Within r2SCAN, Sc4Ag3Ga (R-3m) is found to have a mean Bader charge (Sc) of 1.52 e, a mean Bader charge (Ag) of -1.50 e and a mean Bader charge (Ga) of -1.59 e.

orthorhombic Ca4AuSb3 (No. 62) was studied in r2SCAN, where its volume equals 29.8 Å³ per atom.

Within r2SCAN, AgHgVO4 (C2) is found to have an electron effective mass of 1.50 electron masses.

Within r2SCAN, hexagonal TaPtCu (No. 187) is found to have a quadrupole coupling size (Cu) of 34.8 MHz and a highest NQR line (Cu) of 17.4 MHz.

N on O's site in orthorhombic CaTiO3 (Pnma) (site 8d at 0.21 0.54 0.71) was studied in r²SCAN with HSE06 band edges (remark: further charges may be stable; By its imaginary polar vibration the perfect crystal would distort at 0 K, and these numbers are for the undistorted form), where its zero phonon line (electron capture at charge 0) equals 2.24 eV, its relaxation energy (electron capture at charge 0) equals 1.11 eV, its mean phonon energy (electron capture at charge 0) equals 63 meV, its lower bound on the Huang Rhys factor (electron capture at charge 0) equals 17.6, its classical barrier to nonradiative capture (electron capture at charge 0) equals 0.29 eV and its emission peak if radiative (electron capture at charge 0) equals 1.13 eV.

Within r²SCAN with spin–orbit coupling, triclinic C22H26Cl2N6Pd (No. 2) is found to have a r2SCAN gap with the coupling of 2.84 eV.

a PdCoO2 (01-12) (R-3m)/MoO3 (100) (Pnma) stack was studied in r²SCAN+rVV10, where its shortest distance across equals 1.91 Å and its interface dipole equals -1.68 eV.

Within r2SCAN, monoclinic InTa3O9 (No. 11) is found to have an energy above hull of 55 meV/atom, a cohesive energy of 6.81 eV/atom, a density of 8.49 g/cm³ and a formation energy with spin-orbit coupling of -2.820 eV/atom.